Calculations on BLaS3 in Pna2_1, #33 with DFT-r2SCAN (remark: without LO-TO splitting) yield a top zone-centre optical mode of 874 cm⁻¹.

Calculations on B6Ga4O15 in R3, #146 with DFT-r2SCAN yield an elastic stiffness constant C15 of 1.7 GPa.

With DFT-r2SCAN, we obtain for Co7Dy3Mn2 (0001) in R-3m, #166 a surface energy per unit area of 1.72 J/m^2.

With r²SCAN with HSE06 band edges, we obtain for a vacant O site (Va(O)) in LaLuO3 in Pnma, #62 (Wyckoff 4c, x = 0.45, y = 0.25, z = 0.62) (remark: further charges may be stable) an E(+2/+1) - E_VBM of 3.08 eV, an E_CBM - E(+2/+1) of 3.28 eV, an E(+1/0) - E_VBM of 4.10 eV, a donor ionization energy (+1/0) of 2.27 eV, an E(0/−2) - E_VBM of 5.39 eV and an E_CBM - E(0/−2) of 0.97 eV.

With r²SCAN+rVV10 with HSE06 band edges, we obtain for a vacant Mo site (Va(Mo)) in 3R-MoTe2 (at the chemical potential limit most favorable to the defect) (remark: further charges may be stable) a formation energy in the +1 charge state with the Fermi level at the valence band maximum of 2.59 eV, a formation energy in the 0 charge state with the Fermi level at the valence band maximum of 2.89 eV, a formation energy in the -1 charge state with the Fermi level at the valence band maximum of 3.46 eV, a formation energy in the -2 charge state with the Fermi level at the valence band maximum of 4.25 eV, a formation energy in the -3 charge state with the Fermi level at the valence band maximum of 5.43 eV and a formation energy in the -4 charge state with the Fermi level at the valence band maximum of 6.82 eV.

Calculations on Pd3Sc4 in R-3m, #166 with DFT-r2SCAN yield a Sc 3d projected DOS at the Fermi level (states/eV per Sc atom) of 0.79 and a Pd 4d projected DOS at the Fermi level (states/eV per Pd atom) of 0.19.

Calculations on AlGa7Sb8 in F-43m, #216 with r²SCAN+rVV10 yield a hull distance of 1 meV per atom, a crystal binding energy relative to isolated atoms of 3.17 eV atom⁻¹, a ρ of 5.42 g/cm3 and a heat of formation with spin-orbit effects included of -0.208 eV atom⁻¹.

Calculations on Ba2FeS3 in Pnma, #62 with r²SCAN+rVV10 yield a barium 5p occupation number per atom of 6.0, an occupied Ba 5p band center relative to the valence band maximum of -13.15 eV, an iron 3d occupation number per atom of 6.4, an occupied Fe 3d band center relative to the valence band maximum of -3.35 eV, a sulfur 3p occupation number per atom of 5.3 and an occupied S 3p band center relative to the valence band maximum of -3.03 eV.

When AuGa2 (Fm-3m) is measured, the electron–phonon coupling constant is 0.442 (fluorite, single crystal, by McMillan's formula, from measured Tc, assuming mu* = 0.1) and the superconducting temperature is 1.14 K (fluorite, single crystal, ac susceptibility). Calculations on fluorite-type AuGa2 with DFT-r2SCAN yield an electron-phonon coupling strength of 0.57, a proportion of the total e-ph coupling strength λ carried by the three lowest-lying branches of 57 %, a superconducting critical temperature Tc of 1.1 K, a superconducting critical temperature Tc (anisotropic calculation) of 1.2 K, a McMillan Tc of 1.4 K and a Tc^AD of 1.4 K.

With DFT-r2SCAN, we obtain for Ga10NiPr3 in Pmmm, #47 an interband ε2 at 0.5 eV of 38, an interband ε2 at 0.75 eV of 30, an interband ε2 at 1 eV of 31, an interband ε2 at 1.25 eV of 30, an interband ε2 at 1.5 eV of 28 and an interband ε2 at 2 eV of 27.

Calculations on K4Ce3ScS8 in R-3m with r²SCAN+rVV10 yield a net spin moment of 0.06 μB/atom.

Calculations on Au4CuNi in C2/m, #12 with DFT-r2SCAN yield a volume of 15.6 Å³ per atom.

Calculations on MgSiO3 post-perovskite in Cmcm with DFT-HSE06 yield a longest O–X distance (X = first-shell neighbor) of 1.799 Å.

Calculations on MnNiRhGe in I-4m2 with r²SCAN+SOC yield a spin-only magnetisation of 0.99 T.

With DFT-r2SCAN, we obtain for a disordered solid solution of LaCuxAl1−xO3 (x = 0.25) in R-3c, #167 an E_mix of 19.8 meV per atom, an alloy interaction parameter of 0.528 eV per shared site, a net spin magnetization of 0.00 μB/atom, a ρ of 6.68 g/cm3 and an excess volume relative to Vegard's law of 0.3 %.

With r²SCAN+U, we obtain for GdCr3(BO3)4 in R32 an average on-site harmonic force constant for gadolinium of 193 N/m, an average on-site harmonic force constant for chromium of 384 N/m, an average on-site harmonic force constant for boron of 613 N/m and an average on-site harmonic force constant for oxygen of 356 N/m.

Calculations on La2PdRh in P2_1/m, #11 with DFT-r2SCAN yield an E_f of -0.83 eV atom⁻¹.

With r²SCAN+U, we obtain for NiO4W in C2/m, #12 an average Bader volume of Ni of 8.7 Å³, an average Bader volume of W of 9.4 Å³ and an average Bader volume of O of 13.6 Å³.

Calculations on AgRu2Ta in I-4m2, #119 with r²SCAN-L yield an electronic density of states near the Fermi level (within about 0.2 eV) of 1.264 states/eV per atom and an average vF of 2.224 10⁵ m/s.

With DFT-HSE06, we obtain for the Zn–Hf complex (Zn(Al)–Hf(Al)) in alpha-Al2O3 in R-3c, #167 (remark: Hf_Al–Zn_Al(-2) is lower with its parts further apart; shallow levels aren't counted) a lowest stable charge state of -2 e.

Calculations on 1L-HfSeS/1L-MoTeS with r²SCAN+rVV10 with HSE06 band edges yield a conduction band offset of HfSeS with respect to MoTeS of 0.0164 eV.

Calculations on CdGa4O8Sr in Imm2, #44 with DFT-r2SCAN yield an electron effective mass along [010] of 0.30 m_e, an effective mass of electrons along the crystallographic c axis of 0.31 m_e and an effective mass of electrons along the crystallographic a axis of 0.32 m_e.

With DFT (LDA), we obtain for CuSTl in P4/nmm, #129 (remark: doubtful: the gap is so narrow that the bands may be crossed or inverted) a calculated direct band gap of 0.681 eV.

Calculations on C13H11N3O3S in C2, #5 with r²SCAN+rVV10 yield a hull distance of 310 meV per atom, a crystal binding energy relative to isolated atoms of 5.01 eV atom⁻¹ and a ρ of 1.59 g/cm3.